Computed values

orthorhombic CrSeCl (Pnma) | PBE | volume per atom 21.9 Å3/atom